NiAuBa<sub>2</sub>Sb<sub>2</sub> in P-6m2; MACE-MPA-0 (machine-learned potential); volume of the conventional unit cell (6 atoms) 179.3 Å³